Calculated properties

Within r2SCAN+rVV10, KCoAs (P4/nmm) is found to have a conventional cell volume (6 atoms) of 151.4 Å³ and a volume per atom of 25.23 Å³.
V3Al9Ge (P63/mmc) was studied in GGA-PBE, where its conventional cell volume (26 atoms) equals 411.8 Å³ and its volume per atom equals 15.84 Å³.
Pt<sub>4</sub>Cu<sub>3</sub>CaO<sub>12</sub> (Im-3) was studied in r²SCAN, where its conventional cell volume (Z = 2) equals 422.4 Å³.
AlTaB<sub>4</sub> (P6/mmm) was studied in GGA-PBEsol, where its conventional cell volume equals 52.62 Å³ and its number of formula units Z equals 1.